DFT-HSE06 predicts that VWO$_{4}$ in I4$_{1}$md, no. 109 has an ε$_{∞}$ of 6.03, an index of refraction (n) of 2.46, a linear birefringence of 0.079, a below-gap reflectance of 0.177 and an electronic polarizability of 9.80 Å³ per formula unit.
DFT-HSE06 predicts that Ba$_{2}$BiAlSe$_{5}$ in Cmc2$_{1}$, no. 36 has an ε$_{∞}$ of 6.68, an index of refraction (n) of 2.58, a linear birefringence of 0.255, a below-gap reflectance of 0.195 and an electronic polarizability of 41.7 Å³ per formula unit.